HSE06+D3 predicts that C$_{4}$H$_{9}$N (space group #14) has a unit cell volume of 429.6 Å³ and a number of atoms in the cell of 56. r²SCAN gives SnBiSbSe$_{4}$ (space group #160) a cell volume V (hexagonal axes) of 574.2 Å³ and a number of atoms in the cell of 21.